At the r²SCAN+rVV10 level, Cu2InAlTe4 (I-4) shows a unit-cell volume (16 atoms) of 454.2 Å³.
At the r2SCAN level, fluorite TiO2 (Fm-3m) shows a unit-cell volume (12 atoms) of 110.2 Å³ and a volume per atom of 9.180 Å³.
At the PBEsol level, monoclinic Al2In3SbAs4 (Cm, no. 8) shows a unit-cell volume (20 atoms) of 541.0 Å³.
According to OFR2, AsCu3 (Pm-3m) has a unit-cell volume of 50.41 Å³ and a number of atoms in the cell of 4.
At the PET-OMat-S (machine-learned potential) level, tetragonal RuNb shows a unit-cell volume (2 atoms) of 32.20 Å³ and a volume per atom of 16.10 Å³.
According to r2SCAN, tetragonal Bi2SnCdCu2 (P-4m2, no. 115) has a unit-cell volume of 140.7 Å³, a number of formula units Z of 1 and a volume per atom of 23.45 Å³.
According to r2SCAN, RbCsSc2Te4 (P-6m2) has a unit-cell volume of 281.8 Å³ and a number of atoms in the cell of 8.
At the r²SCAN+SOC level, tetragonal ZnFr2H4 (I4/mmm, no. 139) shows a unit-cell volume (Z = 2) of 273.1 Å³ and a volume per atom of 19.51 Å³.
According to PBE, rhombohedral SnAu5 (R32, no. 155) has a unit-cell volume (hexagonal axes) of 341.5 Å³, a number of formula units Z of 3 and a volume per atom of 18.97 Å³.
At the r2SCAN level, LaPd2As2 (I4/mmm) shows a unit-cell volume (Z = 2) of 196.5 Å³.
At the r2SCAN level, Hf2Ta2Ni4ZnSn3 (P-42m) shows a unit-cell volume of 211.0 Å³ and a number of atoms in the cell of 12.
According to PBE+D3(BJ), orthorhombic V2O2ClBr (Pmm2, no. 25) has a unit-cell volume of 101.5 Å³ and a number of formula units Z of 1.
At the r²SCAN+U level, rhombohedral CoBaKF6 (R-3m, no. 166) shows a unit-cell volume (hexagonal axes) of 750.1 Å³ and a number of atoms in the cell of 54.
At the r2SCAN level, tetragonal In5AgSe8 (P-42m, no. 111) shows a unit-cell volume (Z = 1) of 407.5 Å³.
At the PBEsol level, Si4Sn3Ge (P-43m) shows a unit-cell volume of 203.7 Å³, a number of atoms in the cell of 8 and a volume per atom of 25.46 Å³.
According to PBE, monoclinic Mo3HfN4 (P2/m, no. 10) has a unit-cell volume of 84.23 Å³ and a number of atoms in the cell of 8.